According to DFT-r2SCAN, Nb$_4$Ir$_3$Pt (P2/m) has an energy above the convex hull of 0.0 meV atom⁻¹, a cohesive energy per atom of 7.22 eV/atom, a density of states at the Fermi energy of 0.76 per eV per atom, a band value of the electronic specific heat coefficient of 14.32 mJ/(mol K²), a density of 14.91 g cm⁻³ and a DFT+SOC formation energy of -0.619 eV/atom.

According to DFT-r2SCAN, Zr$_2$WIn (P4/mmm) has an energy above the convex hull of 112 meV atom⁻¹, a cohesive energy per atom of 5.62 eV/atom, a density of states at the Fermi energy of 0.53 per eV per atom, a band value of the electronic specific heat coefficient of 4.96 mJ/(mol K²), a density of 9.74 g cm⁻³ and a DFT+SOC formation energy of -0.171 eV/atom.

According to r²SCAN+U, Mn$_2$CrSbO$_6$ (P2$_1$/c) has a C$_V$ at 50 K of 25 J/(mol K), a C$_V$ at 100 K of 76 J/(mol K), a C$_V$ at 200 K of 151 J/(mol K), a C$_V$ at 298 K of 191 J/(mol K), a C$_V$ at 600 K of 232 J/(mol K) and a C$_V$ at 1000 K of 243 J/(mol K).

At the DFT-r2SCAN level, La$_2$Ta$_3$O$_8$S$_2$ (Pnnm) shows a C$_V$ at 50 K of 57 J/(mol K), a C$_V$ at 100 K of 144 J/(mol K), a C$_V$ at 200 K of 250 J/(mol K), a C$_V$ at 298 K of 300 J/(mol K), a C$_V$ at 600 K of 351 J/(mol K) and a C$_V$ at 1000 K of 364 J/(mol K).

At the DFT-r2SCAN level, AgBi$_3$O$_6$ (Cmc2$_1$) shows an energy above the convex hull of 94 meV atom⁻¹, a cohesive energy per atom of 3.60 eV/atom, a density of states at the Fermi energy of 0.17 per eV per atom, a band value of the electronic specific heat coefficient of 3.9 mJ/(mol K²), a density of 9.25 g cm⁻³ and a DFT+SOC formation energy of -0.777 eV/atom.

At the r²SCAN+rVV10 level, La6IrP2S3 (C2/m) shows an energy above the convex hull of 38 meV atom⁻¹, a cohesive energy per atom of 6.08 eV/atom, a density of states at the Fermi energy of 0.46 per eV per atom, a band value of the electronic specific heat coefficient of 13.1 mJ/(mol K²), a density of 6.21 g cm⁻³ and a DFT+SOC formation energy of -1.960 eV/atom.

According to DFT-r2SCAN, La$_6$Mg$_{23}$Se (Fm$\bar{3}$m) has an energy above the convex hull of 0.0 meV atom⁻¹, a cohesive energy per atom of 2.46 eV/atom, a density of states at the Fermi energy of 0.67 per eV per atom, a band value of the electronic specific heat coefficient of 47.7 mJ/(mol K²) and a density of 3.12 g cm⁻³.

At the DFT-r2SCAN level, LaNi4Sn (Cmmm) shows an energy above the convex hull of 31 meV atom⁻¹, a cohesive energy per atom of 4.63 eV/atom, a density of states at the Fermi energy of 0.83 per eV per atom, a band value of the electronic specific heat coefficient of 11.70 mJ/(mol K²), a density of 8.60 g cm⁻³ and a DFT+SOC formation energy of -0.328 eV/atom.

At the r²SCAN+rVV10 level, Na$_2$LaPaSe$_4$ (P2/m) shows an energy above the convex hull of 35 meV atom⁻¹, a cohesive energy per atom of 4.75 eV/atom, a density of states at the Fermi energy of 0.32 per eV per atom, a band value of the electronic specific heat coefficient of 6.00 mJ/(mol K²), a density of 5.63 g cm⁻³ and a DFT+SOC formation energy of -1.729 eV/atom.

According to DFT-r2SCAN, SrZn$_2$ (P6/mmm) has an energy above the convex hull of 0.0 meV atom⁻¹, a cohesive energy per atom of 1.82 eV/atom, a density of states at the Fermi energy of 0.70 per eV per atom, a band value of the electronic specific heat coefficient of 4.95 mJ/(mol K²) and a density of 4.84 g cm⁻³.

At the DFT-r2SCAN level, α-molybdenum digermanide (MoGe2) shows a C$_V$ at 50 K of 11.4 J/(mol K), a C$_V$ at 100 K of 39.3 J/(mol K), a C$_V$ at 200 K of 62.4 J/(mol K), a C$_V$ at 298 K of 68.7 J/(mol K), a C$_V$ at 600 K of 73.2 J/(mol K) and a C$_V$ at 1000 K of 74.4 J/(mol K).

At the DFT-r2SCAN level, Ti$_6$CoZn (I4/mmm) shows an energy above the convex hull of 60 meV atom⁻¹, a cohesive energy per atom of 4.40 eV/atom, a density of states at the Fermi energy of 0.81 per eV per atom, a band value of the electronic specific heat coefficient of 15.20 mJ/(mol K²) and a density of 5.40 g cm⁻³.